Simulation summary

PdNiAgIn2 (P3m1), at a pressure of 4 GPa
functional: DFT-PBEsol
resistivity times mean free path, ρλ (along c): 10.88 10⁻¹⁶ Ω m²

(100) FeCoSi2 surface (P21)
functional: DFT-r2SCAN
adsorption energy of H by r2SCAN: -0.34 eV

bct Pa(110)/tetragonal MgF2(101) interface
functional: r2SCAN+rVV10
shortest distance across: 2.49 Å
interface dipole: 0.42 eV

Ra2Sr2Sb2O (I4/mmm), 121Sb nuclear gamma resonance (NGR) spectrum
functional: r2SCAN+rVV10
isomer shift against InSb (Sb): 1.45 mm/s
quadrupole coupling (Sb): -0.14 mm/s
field gradient Vzz (Sb): 0.31 ×10²¹ V/m²
field gradient's asymmetry (Sb): 0.00

TaVMoRu (P4mm)
functional: DFT-r2SCAN
reflectance (450 nm): 59 %
reflectance (550 nm): 61 %
reflectance (633 nm): 63 %
reflectance (650 nm): 64 %

(111) Sc3MgO surface (Pm-3m), a half-occupied layer of O termination above Sc3Mg
functional: DFT-r2SCAN
tensile surface stress averaged over directions: -0.1 N/m

La6MnSb2 (P-62m)
functional: r2SCAN+rVV10
formation energy: -0.7 eV/atom

SrBrCl (P21/m)
functional: r2SCAN+rVV10
volume: 32 Å³/atom

zinc-blende BSb
functional: HSE06+D3
net magnetic moment: 0.0 μB/atom

tetragonal InGaAs2(100) [zincblende (110)]/hexagonal InGaO3(11-20) interface
functional: r2SCAN+rVV10
work of separation: 1.08 J/m²
shortest distance across: 2.12 Å
interface dipole: 0.718 eV

BaTb2S4 (Pnma), absolute temperature 300 K
functional: r2SCAN+rVV10
median speed (heat carriers along the best direction): 1.8 km/s
median lifetime (heat carriers along the best direction): 12 ps

CaZr4N5 (Immm)
functional: DFT-r2SCAN
reflectance (450 nm): 8 %
reflectance (550 nm): 67 %
reflectance (633 nm): 81 %
reflectance (650 nm): 83 %